Calculated properties

r2SCAN run on VCrIr3 (P-1) finished: net magnetic moment = 0.00 μB per atom
r2SCAN+U+rVV10 run on tetragonal Rb6Mn2CrCl12 (I4/mmm, #139) finished: net magnetic moment = 0.67 μB per atom
PBEsol run on BiNiO3 (R3m) finished: net magnetic moment = 0.05 μB per atom
HSE06+D3(BJ) run on monoclinic HgMnF6 (C2/m, #12) finished: net magnetic moment = 0.38 μB per atom
r2SCAN run on cubic Cr3Al (Fm-3m, #225) finished: net magnetic moment = 0.75 μB per atom
r2SCAN run on orthorhombic Sc7Ge2Te2 (Imm2, #44) finished: net magnetic moment = 0.00 μB per atom
r2SCAN run on hexagonal Er5NiPb3 (P6_3/mcm, #193) (remark: 4f moments left out) finished: net magnetic moment = 0.00 μB per atom
r2SCAN run on hexagonal Y6NiAl2 (P-62m, #189) finished: net magnetic moment = 0.34 μB per atom
r2SCAN+rVV10 run on monoclinic Na2Sn2Se3 (P2_1/c, #14) finished: net magnetic moment = 0.00 μB per atom
HSE06+D3 run on monoclinic SrCaIn4Sb2As2 (P2_1/m, #11) finished: net magnetic moment = 0.00 μB per atom
r2SCAN run on Sc5Al (Cmmm) finished: net magnetic moment = 0.00 μB per atom
r2SCAN+SOC run on trigonal Ag2CrO2 (P-3m1, #164) finished: net magnetic moment = 0.55 μB per atom
r2SCAN+rVV10 run on triclinic TlCu2RuCl8 (P-1, #2) finished: net magnetic moment = 0.00 μB per atom
r2SCAN+U run on monoclinic BiCrF5 (C2/c, #15) finished: net magnetic moment = 0.00 μB per atom
r2SCAN run on tetragonal Mn5ZnGa4 (P4/mmm, #123) finished: net magnetic moment = 0.34 μB per atom
r2SCAN run on tetragonal Na5Gd4Si4O16F (I-4, #82) finished: net magnetic moment = 0.00 μB per atom